Simulation summary

compound & space group & functional & remark & result \\
\hline
SrCaMgSbP & Cmc21 & HSE06 & - & calculated bandgap 1.48 eV \\
PbMgNa$_{2}$ & P6$_{3}$/mmc & r²SCAN & - & lead 6s density of states at the Fermi energy per eV per lead atom 0.00; lead 6p density of states at the Fermi energy per eV per lead atom 0.060 \\
NbAl$_{3}$ contact on c-BN(001) & - & r2SCAN with HSE06 band edges & this method failed its lab check & Schottky barrier height for electrons 3.31 eV; Schottky barrier height for holes 2.47 eV \\
NbTaAs$_{2}$O$_{10}$ & Amm2 & SevenNet-0 (machine-learned potential) & without LO-TO splitting & highest Γ-point phonon frequency 980 cm-1 \\